[r²SCAN+rVV10] Ba4As2O(101) on CsCuO(010), lattice match 3: work of separation W_sep = 0.639 J/m2, shortest interfacial contact distance = 2.58 Å, interfacial dipole energy = 1.32 eV
[r²SCAN+rVV10] TaN(10-10) [P-6m2] on AlInN2(010) [wurtzite (10-10)] (remark: this method failed a lab check: work of separation): work of separation W_sep = 1.64 J/m2
[r²SCAN+rVV10] Nd2O3(0001) on PbTi3O7(001): work of separation W_sep = 1.86 J/m2, shortest interfacial contact distance = 1.79 Å, interfacial dipole energy = 0.0780 eV
[r²SCAN+rVV10] Pnma Tl2BeF4(100) on Cmcm Ta3N5(110): work of separation W_sep = 0.919 J/m2, shortest interfacial contact distance = 2.17 Å, interfacial dipole energy = -1.41 eV
[r²SCAN+rVV10] Ba3P4(110) on PbZrO3(001): work of separation W_sep = 1.03 J/m2, shortest interfacial contact distance = 2.61 Å, interfacial dipole energy = -0.40 eV
[r²SCAN+rVV10] IrF3(10-14) on Ge(110): work of separation W_sep = 2.99 J/m2, shortest interfacial contact distance = 1.91 Å, interfacial dipole energy = 2.95 eV
[r²SCAN+rVV10] ZrB2(10-11) on Bi2O2Se(101) (remark: this method failed a lab check: work of separation): work of separation W_sep = 1.34 J/m2
[r²SCAN+rVV10] Te(10-10) on ZrSiO4(100): work of separation W_sep = 0.39 J/m2, shortest interfacial contact distance = 3.08 Å, interfacial dipole energy = -0.84 eV
[r²SCAN+rVV10] Hf5Te4(110) on CsAgO(110) (remark: this method failed a lab check: work of separation): work of separation W_sep = 0.875 J/m2
[r²SCAN+rVV10] Hf5Al3N(10-10) on δ-NbN(100): work of separation W_sep = 2.55 J/m2, shortest interfacial contact distance = 2.04 Å, Φ(Hf5Al3N) − Φ(NbN) = 1.48 eV
[r²SCAN+rVV10] NiAl(110)/fluorite-structured CaF2(111) (remark: this method failed a lab check: a work of adhesion's change between two substrates): work of separation W_sep = 0.43 J/m2, W_adh (upper limit 2 × metal surface energy) = 0.43 J/m2, contact angle θ = 142 deg
[r²SCAN+rVV10] CoF2(100) on CdCl2(0001): work of separation W_sep = 0.21 J/m2, shortest interfacial contact distance = 2.99 Å, interfacial dipole energy = 0.21 eV
[r²SCAN+rVV10] hexagonal BN(0001) on monoclinic HfO2(10-1): work of separation W_sep = 0.503 J/m2, shortest interfacial contact distance = 1.53 Å, interfacial dipole energy = 0.678 eV
[r²SCAN+rVV10] HfRu(110) on Ge(110) (remark: this method failed a lab check: work of separation): work of separation W_sep = 3.31 J/m2
[r²SCAN+rVV10] C2/m NbAs2(001) on F-43m CdS(110) (remark: this method failed a lab check: work of separation): work of separation W_sep = 1.56 J/m2
[r²SCAN+rVV10] ScS(100) on CoSi(110): work of separation W_sep = 1.61 J/m2, shortest interfacial contact distance = 2.45 Å, Φ(ScS) − Φ(CoSi) = -2.29 eV